LuAu3Al7 (R-3c, no. 167)
functional: r2SCAN
Al 3p orbital occupancy per atom: 2.3
occupied Al 3p band center relative to the Fermi level: -3.93 eV

Sc3Co2Pt (P4/mmm, no. 123)
functional: r2SCAN with spin–orbit coupling
magnetocrystalline anisotropy constant: -0.20 MJ/m³
MAE: -0.060 meV per magnetic atom
magnetization due to electron spin: 0.10 T

AcFeCoSi2 (I-4m2, no. 119)
functional: r2SCAN
formation energy: -0.46 eV per atom

Pb5MnS6 (C2/m, no. 12)
functional: r2SCAN+rVV10
average volume of lead atoms by Bader partitioning: 24.2 Å³
average volume of manganese atoms by Bader partitioning: 12.7 Å³
average volume of sulfur atoms by Bader partitioning: 27.1 Å³

LaCuGa (Pnma, no. 62)
functional: r2SCAN
width of the photon-energy range with hyperbolic dispersion: 0.00 eV
interband ε2 averaged over 800–2500 nm: 33

SnBrCl (Pnma)
functional: r2SCAN+rVV10
one-dimensional rms displacement of Sn atoms at 298 K: 0.162 Å
one-dimensional rms displacement of Br atoms at 298 K: 0.152 Å
one-dimensional rms displacement of Cl atoms at 298 K: 0.146 Å

InGa3PSb3 (Amm2)
functional: PBEsol
bulk modulus B0: 54 GPa

Sr3W2O9 (C2/c, no. 15), missing tungsten atom
functional: r2SCAN with HSE06 band edges
remark: further charges may be stable
ZPL for capture of a valence-band hole (initial charge state -2): 2.60 eV
reorganization energy for hole capture by the q = -2 defect: 1.26 eV
average phonon energy ⟨ħω⟩ for hole trapping at a defect of charge -2: 69 meV
lower bound on the Huang–Rhys factor S for hole capture in charge state -2: 18.4
classical NMP hole-capture barrier (initial charge state -2): 0.36 eV
emission peak energy for radiative hole capture in charge state -2: 1.34 eV